DFT results

According to r2SCAN+rVV10, AgHgS (C2/m) has a silver 4d occupation number per atom of 9.8, a barycentre of the filled part of the Ag 4d band referenced to the valence band edge E_v of -3.79 eV, a mercury 5d occupation number per atom of 9.9, a barycentre of the filled part of the Hg 5d band referenced to the valence band edge E_v of -6.55 eV, a sulfur 3p occupation number per atom of 5.0 and a barycentre of the filled part of the S 3p band referenced to the valence band edge E_v of -2.82 eV.
At the r²SCAN level, LaAg₂BiO₂S₂ (P4mm, no. 99) shows a bismuth 6s occupation number per atom of 1.8, a barycentre of the filled part of the Bi 6s band referenced to the valence band edge E_v of -9.25 eV, a bismuth 6p occupation number per atom of 1.4, a barycentre of the filled part of the Bi 6p band referenced to the valence band edge E_v of -4.16 eV, an oxygen 2p occupation number per atom of 4.8 and a barycentre of the filled part of the O 2p band referenced to the valence band edge E_v of -3.14 eV.
According to r²SCAN, Pb₂NdAl₃O₈ (Pn3̄m, no. 224) has a lead 6s occupation number per atom of 1.8, a barycentre of the filled part of the Pb 6s band referenced to the valence band edge E_v of -5.41 eV, a lead 6p occupation number per atom of 1.0, a barycentre of the filled part of the Pb 6p band referenced to the valence band edge E_v of -2.22 eV, a neodymium 5d occupation number per atom of 1.2 and a barycentre of the filled part of the Nd 5d band referenced to the valence band edge E_v of -2.30 eV.
According to r²SCAN, CaLaPdZn (F4̄3m, no. 216) has a zinc 3d occupation number per atom of 10 and a normalized first moment of the occupied Zn 3d projected density of states about E_F of -7.40 eV.
According to r²SCAN, Ca₃AgAl₃ (C2/m, no. 12) has a silver 4d occupation number per atom of 9.8, a normalized first moment of the occupied Ag 4d projected density of states about E_F of -5.30 eV, an aluminum 3p occupation number per atom of 2.9 and a normalized first moment of the occupied Al 3p projected density of states about E_F of -1.69 eV.
At the r²SCAN level, Zr₅CuSn₃ (P6₃/mcm, no. 193) shows a tin 5p occupation number per atom of 3.0 and a normalized first moment of the occupied Sn 5p projected density of states about E_F of -2.53 eV.
According to r²SCAN, ScMgZnGa (F4̄3m, no. 216) has a scandium 3d occupation number per atom of 2.2, a normalized first moment of the occupied Sc 3d projected density of states about E_F of -2.26 eV, a zinc 3d occupation number per atom of 10, a normalized first moment of the occupied Zn 3d projected density of states about E_F of -7.91 eV, a gallium 4s occupation number per atom of 1.4 and a normalized first moment of the occupied Ga 4s projected density of states about E_F of -7.03 eV.
According to r²SCAN, Ba₂Y₃Sn₄ (P2₁/c, no. 14) has a barium 5p occupation number per atom of 6.0, a normalized first moment of the occupied Ba 5p projected density of states about E_F of -13.85 eV, an yttrium 4d occupation number per atom of 1.9, a normalized first moment of the occupied Y 4d projected density of states about E_F of -1.95 eV, a tin 5s occupation number per atom of 1.5 and a normalized first moment of the occupied Sn 5s projected density of states about E_F of -7.25 eV.
At the r2SCAN+rVV10 level, C₈H₁₀N₂O₇S (P1̄, no. 2) shows a nitrogen 2p occupation number per atom of 4.2, a barycentre of the filled part of the N 2p band referenced to the valence band edge E_v of -5.72 eV, a sulfur 3p occupation number per atom of 1.5 and a barycentre of the filled part of the S 3p band referenced to the valence band edge E_v of -7.18 eV.
According to r²SCAN, HfMn2 (P63/mmc) has a hafnium 5d occupation number per atom of 3.2, a normalized first moment of the occupied Hf 5d projected density of states about E_F of -1.87 eV, a manganese 3d occupation number per atom of 5.7 and a normalized first moment of the occupied Mn 3d projected density of states about E_F of -2.66 eV.
At the r2SCAN+rVV10 level, ordered SrBr₁.₅Cl₀.₅ (C2/m, no. 12) shows a bromine 4p occupation number per atom of 5.8, a barycentre of the filled part of the Br 4p band referenced to the valence band edge E_v of -0.97 eV, a chlorine 3p occupation number per atom of 5.8 and a barycentre of the filled part of the Cl 3p band referenced to the valence band edge E_v of -2.17 eV.
At the r2SCAN+U level, K₂PuBr₅ (Pnma, no. 62) shows a potassium 3p occupation number per atom of 6.0, a barycentre of the filled part of the K 3p band referenced to the valence band edge E_v of -12.53 eV, a plutonium 6d occupation number per atom of 1.9, a plutonium 5f occupation number per atom of 5.2, a barycentre of the filled part of the Pu 5f band referenced to the valence band edge E_v of -0.64 eV and a bromine 4p occupation number per atom of 5.5.